Calculated properties

orthorhombic Zr3Co4Ge4 [Immm, #71] / rSCAN / mean density of states in a window of roughly ±0.4 eV centred on EF 0.685 states/eV per atom
orthorhombic Ba2PtS3 [Immm, #71] / r2SCAN+rVV10 / Drude plasma frequency 2.71 eV / root-mean-square Fermi velocity 4.67 ×10⁵ m/s / bulk resistivity × electron mean free path 40.9 ×10⁻¹⁶ Ω m² / lowest plasma frequency ωp 0.34 eV / largest principal value of ωp 4.63 eV / resistivity–mean free path product along the best axis 14.5 ×10⁻¹⁶ Ω m²
AuZn(100) on BaHCl(001) / r2SCAN+rVV10 / minimum distance across the interface d_min 2.51 Å / interface dipole Δ 0.70 eV
rhombohedral Co2Ni3 [R-3m, #166] / r2SCAN with spin–orbit coupling / local orbital moment on Co for spin quantisation along the c axis 0.070 Bohr magnetons / orbital moment μL of Co for spins parallel to the a axis 0.072 Bohr magnetons